Simulation summary

C15 Fe$_2$Lu
functional: DFT (PBE)
unit cell volume (24 atoms): 364.8 Å³

orthorhombic La$_4$O$_4$Se$_3$ (Amm2)
functional: DFT (PBEsol)
unit cell volume (Z = 2): 449.2 Å³
volume per atom: 20.42 Å³

orthorhombic NiSi (Pnma)
functional: GFN1-xTB (tight binding)
remark: doubtful: it relaxed to a cell whose proportions differ from the given one's by over 8%
unit cell volume (8 atoms): 111.6 Å³
volume per atom: 13.95 Å³

RuSi2 (I4/mcm)
functional: HSEsol
unit cell volume (Z = 4): 163.0 Å³